First-principles data

1. Er–InAs(100) interface: r2SCAN interfacial energy per unit area (γ$_{int}$) -2.44 J/m^2
2. HfSi2 on Si(110), with segregated As: r2SCAN interfacial energy per unit area (γ$_{int}$) 1.08 J/m^2